First-principles data

RPBE predicts that the (211) Y2Ru surface [I4/mcm, No. 140] has a ΔE_ads(CO) at the RPBE level of -2.131 eV.